BaRhBi in C2/m by r²SCAN+rVV10 → principal component of the electric field gradient at the barium site -8.63 ×10²¹ V/m², η of the EFG at Ba 0.23, modulus of the barium nuclear quadrupole coupling e²Qq/h 49.3 MHz, highest pure quadrupole resonance frequency of barium 24.9 MHz, principal component of the electric field gradient at the rhodium site -6.81 ×10²¹ V/m², η of the EFG at Rh 0.97